compound  space group  case  method  remark  result
indium(101)/polar orthorhombic hafnia-structured hafnium oxide (110) stack  -  -  r2SCAN+rVV10  this method failed a lab check: a work of adhesion's change between two substrates  ideal work of separation 0.940 J/m2; work of adhesion (capped at twice the metal surface energy) 0.936 J/m2; angle of contact 35.7 degrees
tetragonal ZnHg2Mg2Te5  I-4m2  +1% isotropic strain within the (001) plane  vdW-DF-C09  -  hole effective mass (harmonic mean over directions) 0.211 m_e
tetragonal Eu2SrAsCl3  P4/mmm  -  r2SCAN+rVV10  -  magnetisation μ_0M 0.77 T; spin polarization P at the Fermi energy 100 %
LuVxFe1−xO3 (x = 0.5)  Pnma  random mixed crystal  r2SCAN+U  -  mean V–O NN distance 2.01 angstrom; mean Fe–O NN distance 2.02 angstrom
a-SiC0.724 (ρ = 2.481 g/cm³)  -  -  r2SCAN+rVV10  a learned potential made the glass  harmonic specific heat at 100 K 0.198 J/g·K; harmonic specific heat at 150 K 0.377 J/g·K; harmonic specific heat at 200 K 0.534 J/g·K; harmonic specific heat at 250 K 0.662 J/g·K; harmonic specific heat at 300 K 0.762 J/g·K; harmonic specific heat at 400 K 0.898 J/g·K
tetragonal GaAgPd6  P4/mmm  -  DFT (r2SCAN)  -  Ga 4p PDOS per atom integrated over occupied states 2.0; mean energy of the filled gallium 4p states measured from the Fermi level -3.92 eV
InxAl1−xP (x = 0.1875)/GaAs1−xSbx (x = 0.375) on a (001) GaAs substrate  -  -  HSE06 + spin-orbit coupling  -  conduction-band edge of GaAs0.625Sb0.375 above that of In0.1875Al0.8125P 0.256 eV; valence-band edge of In0.1875Al0.8125P above that of GaAs0.625Sb0.375 -1.436 eV; calculated band gap E_g of In0.1875Al0.8125P 2.039 eV; calculated band gap E_g of GaAs0.625Sb0.375 0.859 eV
AgGa3As2Se2  P-4m2  holes  r2SCAN + spin-orbit coupling  The undoped crystal's own electrons and holes change the coefficient by 10 μV/K or more up to 10¹⁸ per cm³ at 600 K and up to 10¹⁹ at 900 K, and the second set's often at heavier doping and lower temperature too. Those values, of which some even have their sign reversed, hang on the gap, and on giving electrons and holes the same relaxation time. r2SCAN usually makes a gap too narrow. HSE06 gives these bands a gap of 0.87 eV  maximum power factor per unit relaxation time (PF/τ) at 300 K 9.6 ×10¹⁰ W/(m K² s); maximum power factor per unit relaxation time (PF/τ) at 600 K 28 ×10¹⁰ W/(m K² s); maximum power factor per unit relaxation time (PF/τ) at 900 K 44 ×10¹⁰ W/(m K² s)